rVV10 gives Pb₃Ge₂ [R3̄m] a volume of the conventional unit cell (hexagonal axes) of 425.2 Å³, a number of formula units Z of 3 and a volume per atom of 28.35 Å³.

r²SCAN predicts that BiCl₃ [P2₁/c] has a volume of the unit cell of 447.8 Å³ and a number of atoms in the cell of 16.

r²SCAN predicts that cubic BaSnO₃ has a conventional cell volume of 70.51 Å³ and a number of atoms in the cell of 5.

r2SCAN+D4 predicts that Li2TeI4 [Cmcm] has a unit cell volume of 1058 Å³ and a number of formula units Z of 4.

r2SCAN+rVV10 predicts that C₁₂H₂₂Au₂Cl₆F₄P₂ [C2/m] has a cell volume V (Z = 2) of 1160 Å³ and a volume per atom of 12.08 Å³.

GGA-PBE predicts that PtAlSi [F4̄3m] has a volume of the conventional unit cell of 199.4 Å³ and a number of atoms in the cell of 12.

EAM (force field) predicts that AuCu4Al5 [Cm] (remark: doubtful: it relaxed to a cell whose proportions differ from the given one's by over 8%) has a cell volume of 318.1 Å³ and a number of formula units Z of 2.

r²SCAN predicts that IrB [Pnma] (remark: doubtful) has a cell volume V of 92.11 Å³ and a number of formula units Z of 4.

PET-OMat-S (machine-learned potential) gives FeAu₅ [Cmmm] a unit-cell volume of 206.1 Å³ and a number of atoms in the cell of 12.

PET-OMat-S (machine-learned potential) gives NiCN₂ [P6̄m2] a unit cell volume (Z = 2) of 78.69 Å³.

GGA-PBE predicts that In₄P₂AsSb [R3m] has a volume of the conventional unit cell (hexagonal axes) of 711.2 Å³ and a number of formula units Z of 3.

r²SCAN gives Ni₈Ge [I4/mmm] a cell volume V (Z = 2) of 193.7 Å³.